Calculated properties

1. MnTe [F4̄3m, no. 216]: r²SCAN+rVV10 density 4.91 g/cm³, energy above competing phases 29 meV/atom, cohesive energy 3.52 eV/atom [observed: MnTe (P63/mmc): cohesive energy = 585 kJ/mol (heats of formation); MnTe (hexagonal, P63/mmc): density = 6 g/cm³ (298 K)]
2. SnVHf [P4/nmm, no. 129]: r²SCAN electrons per atom (filled shells, Hf 5d) 3.2, band centre from the Fermi level (filled shells, Hf 5d) -1.90 eV, electrons per atom (filled shells, V 3d) 3.9, band centre from the Fermi level (filled shells, V 3d) -1.49 eV, electrons per atom (filled shells, Sn 5s) 1.3, band centre from the Fermi level (filled shells, Sn 5s) -8.34 eV